DFT results

tetragonal GeSn₄S₂Te₃ in I4mm, no. 107 was studied in r2SCAN meta-GGA, where its volume of the conventional unit cell equals 581.3 Å³ and its number of formula units Z equals 2.